Simulation summary

Within HSE06 hybrid DFT, manganese tris(metaphosphate) (MnP3O9) (P212121) is found to have a calculated band gap of 3.62 eV. NbCuP2 (Pnma) was studied in r2SCAN meta-GGA, where its permittivity at 633 nm (ε1) equals 5.1 and its permittivity at 633 nm (ε2) equals 21. Within r2SCAN meta-GGA, a (010) slab of calcium pyrovanadate (Ca2V2O7) (C2/m) (outermost layer Ca, subsurface 2 O) is found to have a filled surface states above valence top of 0.10 eV and a tensile surface stress averaged over directions of -0.1 N/m. Within r2SCAN meta-GGA, TaFeRhPt (Pmmm) is found to have an interband ε2 (0.5 eV) of 16, an interband ε2 (0.75 eV) of 20, an interband ε2 (1 eV) of 17, an interband ε2 (1.25 eV) of 22, an interband ε2 (1.5 eV) of 27 and an interband ε2 (2 eV) of 41. Within r2SCAN+rVV10, CaSn5Se6 (C2/m) is found to have an elastic constant (C44) of 47.9 GPa, an elastic constant (C55) of 48.4 GPa, an elastic constant (C66) of 33.1 GPa, an elastic constant (C15) of -21.4 GPa, an elastic constant (C25) of 21.3 GPa and an elastic constant (C35) of -0.2 GPa. Ni5Pt4 (C2/m) was studied in r2SCAN meta-GGA, where its log moment slope with log volume equals 0.66 and its hydrostatic bulk modulus equals 228 GPa. Mg2Ni3Ge (P63/mmc) was studied in r2SCAN meta-GGA, where its plasma frequency equals 3.47 eV, its rms Fermi velocity equals 4.05 ×10⁵ m/s, its resistivity times mean free path equals 18.2 ×10⁻¹⁶ Ω m², its lowest plasma frequency equals 2.87 eV, its highest plasma frequency equals 4.44 eV and its resistivity times mean free path along best axis equals 11.5 ×10⁻¹⁶ Ω m². Within vdW-DF-cx, rock-salt potassium iodide is found to have an isotropic shear modulus of 6.23 GPa, an isotropic Young's modulus of 15.8 GPa, an isotropic Poisson's ratio of 0.268, an elastic constant C11 of 29.8 GPa, an elastic constant C12 of 2.1 GPa and an elastic constant C13 of 2.1 GPa. In the lab, KI (Fm-3m) shows a shear modulus of 6.01 GPa (rock salt, single crystal, 298 K, Hill average of single-crystal constants, ultrasonic pulse), a Young's modulus of 15.34 GPa (NaCl structure, polycrystal, 298 K, Voigt-Reuss-Hill average of single-crystal constants, from single-crystal elastic constants), a Poisson's ratio of 0.3, a C11 of 26.7 GPa (adiabatic) and a C12 of 4.3 GPa (adiabatic). C8H8O3 (Cc) was studied in r2SCAN+rVV10 shifted to the HSE06 gap, where its refractive index at long wavelengths equals 1.77, its electronic permittivity equals 3.12, its refractive index at 589 nm equals 1.82, its birefringence at long wavelengths equals 0.436, its birefringence at 589 nm equals 0.522 and its Abbe number equals 17. Within r2SCAN meta-GGA, Ca2La7Ni3N9 (C2/m) is found to have a bulk modulus of 117 GPa. Within HSE06 hybrid DFT, B on Si's site next to C on N's site in β-Si3N4 (P63/m) (remark: shallow levels aren't counted) is found to have a highest stable charge of 2 e and a lowest stable charge of -2 e. Within r2SCAN+rVV10, a (111) slab of scandium digermanate (Sc2Ge2O7) (Fd-3m) (remark: may be polar) is found to have a surface energy of 1.94 J/m². La2Zr2O5Te2 (I4/mmm) (at 9 GPa) was studied in r2SCAN+rVV10, where its calculated band gap equals 0.96 eV. Ag2CdSiSe2S2 (C2) was studied in r2SCAN meta-GGA (remark: signs depend on the cell's orientation), where its piezoelectric stress coefficient (e34) equals -0.18 C/m² and its piezoelectric stress coefficient (e36) equals -0.22 C/m². Within r2SCAN meta-GGA, Y3Si2 (P4/mbm) (remark: metallic, and in good metals electrons carry most of the heat) is found to have an electronic thermal conductivity by Wiedemann Franz at 300 K of 7.8 W/(m K), a bulk over shear modulus of 1.39, a longitudinal sound speed of 5.88 km/s, a transverse sound speed of 3.56 km/s, a mean sound speed of 3.93 km/s, a Debye temperature of 407 K and a minimum lattice thermal conductivity of 0.87 W/(m K). NaRhS2 (P-3m1) was studied in HSE06 hybrid DFT, where its bulk modulus equals 76 GPa.